At the r²SCAN+rVV10 level, orthorhombic Fr2Pt3Te4 (Fmmm) shows an EFG tensor eigenvalue V_zz for Fr of 12.4 ×10²¹ V/m², a francium electric field gradient (EFG) asymmetry parameter of 0.86, an EFG tensor eigenvalue V_zz for Te of -7.37 ×10²¹ V/m² and a tellurium electric field gradient (EFG) asymmetry parameter of 0.15. At the r²SCAN+rVV10 level, orthorhombic TlU2Se6 (Immm) shows an EFG tensor eigenvalue V_zz for Tl of 4.84 ×10²¹ V/m² and a thallium electric field gradient (EFG) asymmetry parameter of 0.24.